With DFT (LDA), we obtain for HSbS2 (space group #12) a unit cell volume of 310.3 Å³ and a number of atoms in the cell of 16.
With DFT-HSE06, we obtain for PtRuTaMg (space group #216) a unit cell volume of 247.4 Å³ and a number of formula units Z of 4.